Computed values

Task: estimate the DFT (r2SCAN) result for FeTeSe [P2/m].
Answer: volume of the unit cell 138.1 Å³, number of formula units Z 2 and volume per atom 23.02 Å³

Task: estimate the PET-OMat-S (machine-learned potential) result for SrCu₂Al [P6₃/mmc].
Answer: unit cell volume (8 atoms) 171.7 Å³

Q: What does SOGGA give for Hg₄Be₃Se₂Te₅ [R3m]?
A: The volume of the unit cell (hexagonal axes, Z = 3) is 1138 Å³ and the volume per atom is 27.09 Å³.

Task: estimate the DFT (r2SCAN) result for Tb2GeH3 [Cmcm].
Answer: unit cell volume 332.9 Å³ and number of atoms in the cell 24

Q: What does DFT (PBE) give for BaLaS₂ [R3̄m]?
A: The cell volume (hexagonal axes) is 344.0 Å³, the number of atoms in the cell is 12 and the volume per atom is 28.67 Å³.

Task: estimate the PET-OMat-S (machine-learned potential) result for HfSiC₂ [P6₃mc].
Answer: unit cell volume (8 atoms) 106.8 Å³

Task: estimate the DFT (PBE) result for Ru₂RhNi [P3m1].
Answer: unit-cell volume (Z = 1) 53.01 Å³

Q: What does GFN1-xTB (tight binding) give for NbWMo₂S₈ [P3m1]?
A: The unit cell volume (Z = 1) is 205.8 Å³.

Q: What does DFT (r2SCAN) give for Zr₂NbBeB₅ [P3m1]?
A: The unit cell volume (9 atoms) is 92.07 Å³.

Task: estimate the DFT (PBE) result for Sc2Ni21B6 [Fm-3m].
Answer: volume of the unit cell 1173 Å³ and number of atoms in the cell 116

Task: estimate the r2SCAN+rVV10 result for Na₃HCl₂ [P3̄m1].
Answer: conventional cell volume (Z = 1) 114.9 Å³ and volume per atom 19.14 Å³

Q: What does DFT (r2SCAN) give for VTaCN [P-6m2]?
A: The volume of the unit cell is 46.42 Å³ and the number of atoms in the cell is 4.

Q: What does rVV10 give for pyrophyllite dehydroxylate (Al₂Si₄O₁₁)?
A: The cell volume is 224.0 Å³ and the number of atoms in the cell is 17.

Q: What does PET-OMat-S (machine-learned potential) give for Li₇TaO₆ [R3]?
A: The cell volume V (hexagonal axes, 42 atoms) is 395.9 Å³.

Q: What does DFT (r2SCAN) give for Ba₅La₃Zn₃TaO₁₅ [P6₃mc]?
A: The unit cell volume is 860.2 Å³ and the number of formula units Z is 2.

Task: estimate the r2SCAN+rVV10 result for HfCuSi₂ [P4/nmm].
Answer: unit cell volume 119.6 Å³ and number of atoms in the cell 8

Task: estimate the DFT (PBE) result for TiVS₂ [P3̄m1].
Answer: volume of the unit cell (Z = 1) 56.96 Å³

Task: estimate the DFT-LDA result for Zn₅OTe₄ [I4̄].
Answer: unit-cell volume (20 atoms) 451.6 Å³ and volume per atom 22.58 Å³

Q: What does SevenNet-0 (machine-learned potential) give for FePtCoNi5 [P4/mmm]?
A: The unit-cell volume (Z = 1) is 93.14 Å³.

Task: estimate the DFT (r2SCAN) result for Zr₄HfSiN₂ [P6̄m2].
Answer: unit cell volume 133.3 Å³ and number of atoms in the cell 8

Task: estimate the DFT (PBE) result for ordered Na₀.₅Li₀.₅Cl₀.₅I₀.₅ [R3m].
Answer: unit-cell volume (hexagonal axes) 305.8 Å³, number of atoms in the cell 12 and volume per atom 25.48 Å³

Q: What does hybrid DFT (HSE06) give for CaZr₂Pd₂ [I4/mmm]?
A: The volume of the conventional unit cell is 232.0 Å³ and the number of atoms in the cell is 10.

Task: estimate the DFT (PBEsol) result for Ga2Al2AsP3 [Pm].
Answer: unit cell volume (8 atoms) 167.0 Å³ and volume per atom 20.88 Å³

Task: estimate the hybrid DFT (HSE06) result for Ti₂W [I4/mmm].
Answer: volume of the unit cell 99.94 Å³, number of atoms in the cell 6 and volume per atom 16.66 Å³